r2SCAN+rVV10 run on Rb2LiEuBr6 (Fm-3m) finished: energy above hull = 38 meV/atom, cohesive energy = 3.35 eV/atom, density = 4.10 g/cm³